Calculated properties

## AgCuS4SiZn [Pna21, No. 33]
HSE results
unit cell volume (Z = 4): 629.4 Å³

## Fe2Si [P-3m1, No. 164]
GGA-PBE results
cell volume: 65.28 Å³
number of atoms in the cell: 6

## NbSeTe [P3m1, No. 156]
PBE+D3(BJ) results
conventional cell volume: 272.2 Å³
number of formula units Z: 4

## GaGeS [C2/m, No. 12]
r2SCAN+rVV10 results
unit cell volume (Z = 4): 265.7 Å³

## CuO8ScW2 [C2/c, No. 15]
r²SCAN results
volume of the unit cell: 545.8 Å³
number of formula units Z: 4

## CoZr2 [I4/mcm, No. 140]
PET-OMat-S (machine-learned potential) results
cell volume (Z = 4): 222.1 Å³

## C3Ge3Si5Ta [Pm, No. 6]
PET-OMat-S (machine-learned potential) results
volume of the unit cell (12 atoms): 179.4 Å³
volume per atom: 14.95 Å³

## hcp Cd [P63/mmc]
B3LYP results
unit cell volume: 49.02 Å³
number of atoms in the cell: 2

## PtSSe5Sn2 [Cm, No. 8]
rev-vdW-DF2 results
unit-cell volume (18 atoms): 431.3 Å³

## PdPu2S4Tl [Cmcm, No. 63]
r²SCAN results
conventional cell volume (Z = 4): 771.8 Å³

## TiWSi2C4 [P3m1]
r²SCAN results
unit cell volume (8 atoms): 92.93 Å³
volume per atom: 11.62 Å³

## V4CN [C2/m]
r²SCAN results
cell volume (Z = 2): 126.9 Å³
volume per atom: 10.58 Å³

## BaSrCdBiSb [Cmc21]
r2SCAN+rVV10 results
conventional cell volume: 734.4 Å³
number of atoms in the cell: 20

## Cs2F6TlY [Fm-3m, No. 225]
r²SCAN results
cell volume: 897.6 Å³
number of atoms in the cell: 40

## Sc2PAs [P63/mmc]
r²SCAN results
unit-cell volume: 159.4 Å³
number of formula units Z: 2

## AsMgPSn [R3m, No. 160]
r2SCAN-L results
unit cell volume (hexagonal axes, Z = 3): 315.7 Å³

## Hf5N8Si [I-4, No. 82]
GGA-PBE results
conventional cell volume (Z = 2): 367.7 Å³

## Ag5F8Fe [R-3m, No. 166]
PBE+U results
unit-cell volume (hexagonal axes): 727.0 Å³
number of formula units Z: 3

## InLaO5Ti [Pnma, No. 62]
r²SCAN results
volume of the unit cell: 443.5 Å³
number of atoms in the cell: 32

## ZnAl2SiN4 [I-42m]
LDA results
volume of the conventional unit cell (16 atoms): 161.8 Å³
volume per atom: 10.11 Å³

## CrTe5 [P2/m, No. 10]
r²SCAN results
cell volume V: 180.9 Å³
number of formula units Z: 1
volume per atom: 30.15 Å³

## Ba2AlSb2 [Ibam]
r2SCAN+rVV10 results
cell volume (20 atoms): 722.8 Å³

## GeZr2 [I4/mcm, No. 140]
HSE results
volume of the conventional unit cell: 238.6 Å³
number of atoms in the cell: 12

## HfIr2La [P4/mmm, No. 123]
SG4 results
unit cell volume (4 atoms): 76.95 Å³

## Ag3Y2 [I4/mmm, No. 139]
r²SCAN results
unit cell volume (Z = 2): 223.3 Å³

## HfSbS4 [C2/m]
r2SCAN+D3(BJ) results
unit cell volume (Z = 2): 278.4 Å³

## As2P3Y [P-1, No. 2]
r²SCAN results
unit cell volume: 261.1 Å³
number of formula units Z: 2

## SiTi [Cmmm, No. 65]
GGA-PBE results
unit cell volume (4 atoms): 58.27 Å³

## BaRu2BP [I4mm]
LDA results
unit cell volume: 179.0 Å³
number of formula units Z: 2
volume per atom: 17.90 Å³

## Ba4O12SnZr3 [P4/mmm, No. 123]
GGA-PBEsol results
volume of the unit cell: 289.3 Å³
number of atoms in the cell: 20
volume per atom: 14.46 Å³

## KCaF3 [Pnma]
r²SCAN results
cell volume V: 331.0 Å³
number of atoms in the cell: 20

## Y4Rh4Si7 [Cmme]
r²SCAN results
unit-cell volume (60 atoms): 1082 Å³
volume per atom: 18.04 Å³